Simulation summary

## ZnCdSe (Zn fraction 0.0625)/ZnTe interface, (001) orientation, at the in-plane lattice constant of MgSe0.6875Te0.3125
HSE06 + spin-orbit coupling results
conduction-band offset (ZnTe minus Zn0.0625Cd0.9375Se): 1.35 eV
valence-band offset (Zn0.0625Cd0.9375Se minus ZnTe): -0.779 eV
calculated band gap of Zn0.0625Cd0.9375Se: 1.41 eV
calculated band gap of ZnTe: 1.98 eV

## InAs/AlSb interface, (001) orientation, at the in-plane lattice constant of GaSb
HSE06 + spin-orbit coupling results
conduction-band offset (AlSb minus InAs): 1.389 eV
valence-band offset (InAs minus AlSb): -0.195 eV
calculated band gap of InAs: 0.263 eV
calculated band gap of AlSb: 1.456 eV
experiment: the interface of AlSb with InAs: conduction band offset 1.35 eV (AlSb's edge is the higher, InAs Gamma minimum to AlSb X minima), valence band offset 0.18 eV (AlSb's edge is the higher, (001) face)

## KTa0.25Sb0.75O3/AgTa0.25Nb0.75O3 interface, (001) orientation, at the in-plane lattice constant of NdGaO3
a dielectric-dependent hybrid + spin-orbit coupling results
remark: this method failed a lab check: barrier for electrons
conduction-band offset (AgTa0.25Nb0.75O3 minus KTa0.25Sb0.75O3): 0.013 eV

## InAsP (P fraction 0.0625)/GaSb interface, (001) orientation, at the in-plane lattice constant of InAs
HSE06 + spin-orbit coupling results
conduction-band offset (GaSb minus InAs0.9375P0.0625): 0.873 eV
valence-band offset (InAs0.9375P0.0625 minus GaSb): -0.603 eV
calculated band gap of InAs0.9375P0.0625: 0.340 eV
calculated band gap of GaSb: 0.610 eV